Simulation summary

## Ag25Ge9Te66 glass
r2SCAN+rVV10 results
remark: a learned potential made the glass
harmonic phonon specific heat at 100 K: 0.179 J g⁻¹ K⁻¹
harmonic phonon specific heat at 150 K: 0.195 J g⁻¹ K⁻¹
harmonic phonon specific heat at 200 K: 0.202 J g⁻¹ K⁻¹
harmonic phonon specific heat at 250 K: 0.206 J g⁻¹ K⁻¹
harmonic phonon specific heat at 300 K: 0.207 J g⁻¹ K⁻¹
harmonic phonon specific heat at 400 K: 0.209 J g⁻¹ K⁻¹